Calculated properties

Within DFT-r2SCAN, Al4Fe8Y [I4/mmm] is found to have a reflectance (450 nm) of 52 %, a reflectance (550 nm) of 59 %, a reflectance (633 nm) of 64 % and a reflectance (650 nm) of 65 %.
Within DFT-r2SCAN, Ga4CuNi2Ca [R-3m] is found to have a reflectance (450 nm) of 44 %, a reflectance (550 nm) of 50 %, a reflectance (633 nm) of 49 % and a reflectance (650 nm) of 51 %.